With r²SCAN with HSE06's opening, we obtain for a-SiO2/largely crystalline HfO2 with a dipole layer of mixed oxide, 75% Nb plus 25% Ac (remark: a learned potential made the glass) a computed bandgap (slab calculation) of 4.223 eV.